First-principles data

compound & space group & case & theory & remark & result \\
\hline
Mo$_2$O$_{11}$P$_2$ & Pnma & substitutional W impurity at the Mo site (W$_{Mo}$), Wyckoff 4c, x = -0.0, y = 0.25, z = 0.22 & r2SCAN with HSE06 band edges & - & (+1/0) donor level above the valence band 1.14 eV; (+1/0) donor level below the conduction band 3.08 eV \\
ZrHf$_3$O$_8$ & P1 & O interstitial (O$_{i}$) & r2SCAN with HSE06 band edges & - & (+2/+1) double donor level above the valence band 0.09 eV; (+2/+1) double donor level below the conduction band 5.69 eV; (+1/0) donor level above the valence band 0.78 eV; (+1/0) donor level below the conduction band 5.00 eV; (0/-2) transition level above the valence band 2.22 eV; (0/-2) transition level below the conduction band 3.56 eV \\
Sr$_2$BaO$_3$ & Immm & vacant O site (Va$_{O}$), 2d site at (0.5, 0, 0.5) & DD-RSH-CAM & further charges may be stable & (+2/+1) double donor level above the valence band 2.97 eV; (+2/+1) double donor level below the conduction band 2.42 eV; (+1/0) donor level above the valence band 4.51 eV; (+1/0) donor level below the conduction band 0.88 eV \\
rhombohedral YOF & R-3m & interstitial Fe atom (Fe$_{i}$) & HSE06 & further charges may be stable & (+1/0) donor level above the valence band 5.88 eV; (+1/0) donor level below the conduction band 0.76 eV \\
MgHgSe2 & P-4m2 & Al on Mg's site & r2SCAN+rVV10 with HSE06 band edges & - & (+1/0) donor level above the valence band 1.50 eV; (+1/0) donor level below the conduction band 0.01 eV \\
2H-WSe$_2$ & P6$_3$/mmc & Mo-P pair (Mo$_{W}$–P$_{Se}$) & r²SCAN & - & (0/-1) acceptor level above the valence band 0.07 eV \\
CuNa$_2$H$_3$ & Cmce & vacant H site (Va$_{H}$), on the 8f position with (x, y, z) = (0, 0.16, 0.95) & DD-RSH-CAM & further charges may be stable & (+1/0) donor level above the valence band 2.56 eV; (+1/0) donor level below the conduction band 2.24 eV; (0/-1) acceptor level above the valence band 3.40 eV; (0/-1) acceptor level below the conduction band 1.40 eV \\
PtZnLa$_2$O$_6$ & P2$_1$/c & Pt on the La site (Pt$_{La}$) & r2SCAN with HSE06 band edges & further charges may be stable & (+1/-1) transition level above the valence band 1.46 eV; (+1/-1) transition level below the conduction band 1.89 eV \\
γ-Si$_3$N$_4$ & - & substitutional O impurity at the N site (O$_{N}$) & HSE06 & - & (+1/-1) transition level above the valence band 4.36 eV; (+1/-1) transition level below the conduction band 0.40 eV \\
A-type La$_2$O$_3$ & - & Zr-H pair (Zr$_{La}$–H$_{i}$) & PBE0 & - & (+2/0) transition level above the valence band 3.75 eV; (0/-2) transition level above the valence band 5.27 eV \\
C & Fd-3m & substitutional Au atom (Au$_{C}$) & DD-RSH-CAM & - & (-1/-2) double acceptor level above the valence band 4.82 eV; (-1/-2) double acceptor level below the conduction band 0.75 eV \\
SrMgGe & Pnma & Al on Mg's site & HSE06 & further charges may be stable & (+1/0) donor level above the valence band 0.39 eV; (+1/0) donor level below the conduction band 0.00 eV \\
MgSeO$_3$ & Pnma & substitutional N impurity at the O site (N$_{O}$), Wyckoff 4c, x = 0.07, y = 0.25, z = 0.82 & r2SCAN with HSE06 band edges & - & (+1/0) donor level above the valence band 0.50 eV; (+1/0) donor level below the conduction band 5.11 eV; (0/-1) acceptor level above the valence band 2.21 eV; (0/-1) acceptor level below the conduction band 3.40 eV \\
Cd$_3$MgTe$_4$ & P-43m & substitutional Li impurity at the Mg site (Li$_{Mg}$) & DD-RSH-CAM & further charges may be stable & (+1/-1) transition level above the valence band 0.28 eV; (+1/-1) transition level below the conduction band 2.18 eV \\
Ca2Ge3O8 & C2/m & O vacancy, site 8j at 0.1 0.22 0.89 & r2SCAN with HSE06 band edges & further charges may be stable & (+2/0) transition level above the valence band 2.86 eV; (+2/0) transition level below the conduction band 2.20 eV \\
rhombohedral Bi2Te3 & R-3m & Pb on Bi's site & DD-RSH-CAM & - & (0/-1) acceptor level above the valence band 0.00 eV; (0/-1) acceptor level below the conduction band 0.72 eV \\